First-principles data

Pt$_4$MgGa$_5$ (Cm, monoclinic)
functional: SG4
density of states within about 0.4 eV of the Fermi level: 0.268 states/eV per atom